LaMnSbO6 (P312), at 600 K
functional: r2SCAN+U
lattice contribution to the thermal conductivity along a within one grain of size 100 nm: 3.7 W/(m·K)
b-axis lattice thermal conductivity of a single 100 nm grain: 3.7 W/(m·K)
phonon thermal conductivity in the c direction inside one 100 nm grain: 2.8 W/(m·K)